Simulation summary

1. monoclinic BiTeSe (C2/m, #12): r²SCAN+rVV10 electron mass (at 6° from a) 0.096 m_e, electron mass (along b) 0.49 m_e, electron mass (at 6° from the normal to the ab plane) 0.61 m_e
2. monoclinic Y2BrCl2 (C2/m, #12): r²SCAN+rVV10 electron mass (along b) 0.92 m_e, electron mass (at 8° from c) 1.4 m_e, electron mass (at 8° from the normal to the bc plane) 5.7 m_e
3. NaAgHgCl4 (Imma): r²SCAN+rVV10 electron mass (along b) 0.29 m_e, electron mass (along c) 0.39 m_e, electron mass (along a) 0.41 m_e
4. monoclinic YScO2Se (P21/m, #11): r²SCAN electron mass (at 12° from c) 0.60 m_e, electron mass (at 12° from the normal to the bc plane) 0.95 m_e, electron mass (along b) 0.96 m_e
5. rhombohedral ScInSe2 (R-3m, #166): r²SCAN+rVV10 electron mass (in the ab plane) 0.68 m_e, electron mass (along c) 3.4 m_e
6. monoclinic K3Ca2BiO6 (C2/m, #12): r²SCAN electron mass (at 7° from a) 0.57 m_e, electron mass (along b) 0.62 m_e, electron mass (at 7° from the normal to the ab plane) 0.74 m_e
7. orthorhombic Sr2ScGaO5 (Cmc21, #36): r²SCAN electron mass (along a) 0.35 m_e, electron mass (along b) 0.51 m_e, electron mass (along c) 0.53 m_e
8. C6H3ONCl4 (P-1): r²SCAN+rVV10 electron mass (at 17° from the normal to the ab plane) 2.1 m_e, electron mass (at 17° from a) 3.2 m_e
9. monoclinic BaCaCrF7 (P2/c, #13): r²SCAN+U electron mass (at 31° from [10−1]) 12 m_e, electron mass (at 29° from [101]) 16 m_e, electron mass (along b) 25 m_e
10. monoclinic BaEuI4 (C2/c, #15): r²SCAN+rVV10 electron mass (at 2° from c) 1.4 m_e, electron mass (along b) 2.8 m_e, electron mass (at 2° from the normal to the bc plane) 3.0 m_e
11. orthorhombic Ga2Al2Sb2O9 (Pbam, #55): r²SCAN electron mass (along c) 0.50 m_e, electron mass (along a) 0.54 m_e, electron mass (along b) 1.4 m_e
12. monoclinic K2YAcSe4 (P2/m, #10): r²SCAN+rVV10 electron mass (at 6° from a) 0.51 m_e, electron mass (along b) 0.54 m_e, electron mass (at 6° from the normal to the ab plane) 0.83 m_e
13. monoclinic K2Cr2SnO6 (C2/m, #12): r²SCAN+U electron mass (at 17° from a) 1.8 m_e, electron mass (along b) 2.3 m_e, electron mass (at 17° from the normal to the ab plane) 4.8 m_e
14. monoclinic Er5O4(SeO3)2Cl3 (C2/m, #12): r²SCAN electron mass (along b) 0.85 m_e, electron mass (at 2° from c) 1.8 m_e, electron mass (at 2° from the normal to the bc plane) 22 m_e
15. MnNbO4 (P2/c): r²SCAN+U electron mass (at 20° from [10−1]) 0.96 m_e, electron mass (at 23° from the normal to the bc plane) 1.9 m_e, electron mass (along b) 2.0 m_e
16. trigonal CoHfBr6 (P-31c, #163): r²SCAN+U+rVV10 electron mass (in the ab plane) 11 m_e
17. tetragonal ZnIn2GeN4 (I-42m, #121): r²SCAN electron mass (in the ab plane) 0.099 m_e, electron mass (along c) 0.11 m_e
18. orthorhombic Rb5YO4 (Pmmn, #59): r²SCAN+rVV10 electron mass (along a) 0.45 m_e, electron mass (along b) 0.47 m_e, electron mass (along c) 0.50 m_e
19. orthorhombic bromine (Br) (Cmce, #64): r²SCAN+rVV10 electron mass (along c) 1.2 m_e, electron mass (along b) 2.2 m_e, electron mass (along a) 24 m_e
20. C9H11NO4S (P21): r²SCAN+rVV10 electron mass (along b) 1.3 m_e, electron mass (at 19° from a) 22 m_e, electron mass (at 19° from the normal to the ab plane) 29 m_e
21. RbTl2VBr6 (R-3): r²SCAN+U+rVV10 electron mass (in the ab plane) 9.8 m_e, electron mass (along c) 3.4 m_e
22. monoclinic NbOIBr2 (C2, #5): r²SCAN+rVV10 electron mass (at 13° from c) 2.9 m_e, electron mass (along b) 6.6 m_e, electron mass (at 13° from the normal to the bc plane) 13 m_e
23. monoclinic YMoN3 (C2/c, #15): r²SCAN electron mass (at 31° from c) 1.1 m_e, electron mass (along b) 1.6 m_e, electron mass (at 31° from the normal to the bc plane) 3.6 m_e
24. Na3Ba3SbAs2 (P-62m): r²SCAN+rVV10 electron mass (in the ab plane) 0.87 m_e, electron mass (along c) 0.19 m_e
25. monoclinic Cu2InGaTe2Se2 (C2, #5): r²SCAN+rVV10 electron mass (at 19° from a) 0.064 m_e, electron mass (at 19° from the normal to the ab plane) 0.074 m_e, electron mass (along b) 0.077 m_e
26. monoclinic LiPuI3 (P21/m, #11): r²SCAN+rVV10 electron mass (along b) 8.1 m_e, electron mass (at 8° from [101]) 27 m_e
27. orthorhombic MgNi2O3 (Immm, #71): r²SCAN+U electron mass (along b) 1.5 m_e, electron mass (along a) 3.4 m_e, electron mass (along c) 4.0 m_e
28. monoclinic AgGa(SO4)2 (C2/m, #12): r²SCAN electron mass (along b) 0.43 m_e, electron mass (at 3° from [10−1]) 0.50 m_e, electron mass (at 8° from [101]) 0.56 m_e
29. tetragonal BaAl2Te4 (P4/nbm, #125): r²SCAN+rVV10 electron mass (in the ab plane) 0.34 m_e, electron mass (along c) 0.30 m_e
30. zircon-type ytterbium arsenate: r²SCAN electron mass (along c) 49 m_e
31. monoclinic K4(Se2)(SeH)2 (C2/m, #12): r²SCAN+rVV10 electron mass (at 19° from c) 0.44 m_e, electron mass (along b) 0.66 m_e, electron mass (at 19° from the normal to the bc plane) 3.6 m_e
32. triclinic NaMnTiS3 (P-1, #2): r²SCAN electron mass (along b) 0.45 m_e, electron mass (at 9° from [10−1]) 9.8 m_e, electron mass (at 26° from [1−11]) 10 m_e